[r2SCAN+rVV10] ordered CaGa₀.₅Al₀.₅Si (Imm2): unit cell volume (12 atoms) = 256.3 Å³
[LDA] MnSbSe₂I (C2/m): unit cell volume (20 atoms) = 506.6 Å³
[B3LYP] pyrite-type ruthenium(IV) sulfide (Pa3̄): unit cell volume (12 atoms) = 186.0 Å³, volume per atom = 15.50 Å³
[CHGNet 0.3.0 (machine-learned potential)] kesterite CuAgZnSnS₄: unit cell volume (16 atoms) = 350.2 Å³, volume per atom = 21.89 Å³
[r2SCAN] MgBeO₂ (I4̄2d): unit cell volume = 144.5 Å³, number of atoms in the cell = 16, volume per atom = 9.030 Å³
[r2SCAN] strontium zincate (SrZnO₂) (P4/mmm): unit cell volume = 55.08 Å³, number of formula units Z = 1
[LAK] titanium(III) nitride (TiN): unit cell volume (8 atoms) = 78.36 Å³
[vdW-DF] Cs₂MgSn (Cmcm): unit cell volume = 804.2 Å³, number of atoms in the cell = 16
[HISS+SOC] Sb3GaP4 (P3m1): unit cell volume (Z = 1) = 250.7 Å³, volume per atom = 31.34 Å³
[MACE-MPA-0 (machine-learned potential)] MoSb2 (Pnnm): unit cell volume (Z = 2) = 142.4 Å³
[HSE06] Ho₂(BF₄)₃F₃ (Pc): unit cell volume = 1065 Å³, number of atoms in the cell = 80
[r2SCAN+U] manganese(II) tellurite (MnTeO₃) (Pnma): unit cell volume = 262.8 Å³, number of atoms in the cell = 20
[r2SCAN] LaCu2 (P6/mmm): unit cell volume (Z = 1) = 61.92 Å³, volume per atom = 20.64 Å³
[PBEsol] CoFeB (Ima2): unit cell volume (12 atoms) = 102.6 Å³, volume per atom = 8.546 Å³
[r2SCAN] LiNb₈O₁₁ (P3̄m1): unit cell volume = 253.6 Å³, number of atoms in the cell = 20
[PBEsol] ordered Cu₂Si₀.₅Ge₀.₅Se₃ (Cm): unit cell volume = 500.4 Å³, number of atoms in the cell = 24
[PET-OMat-S (machine-learned potential)] Ni₃AlAg₂Cu₉ (Cm): unit cell volume = 377.4 Å³, number of formula units Z = 2
[r2SCAN+rVV10] LaAlCrS4 (I-4): unit cell volume = 310.2 Å³, number of atoms in the cell = 14
[HSE06] Cu₂NiZrO₄ (P2/m): unit cell volume = 99.90 Å³, number of atoms in the cell = 8
[PBE] elemental tin (Sn) (Pm3̄m): unit cell volume = 29.25 Å³, number of atoms in the cell = 1, volume per atom = 29.25 Å³
[r2SCAN+U] Mn3Si2O10 (Pnnm): unit cell volume (30 atoms) = 259.2 Å³
[PBEsol] LiCuSn2 (P4/mmm): unit cell volume (4 atoms) = 77.28 Å³
[PBEsol] CsIn₂SnGe₃Te₂ (Amm2): unit cell volume = 582.5 Å³, number of atoms in the cell = 18
[LDA] BaSrCu₂S₂F₂ (P4mm): unit cell volume = 133.3 Å³, number of formula units Z = 1, volume per atom = 16.66 Å³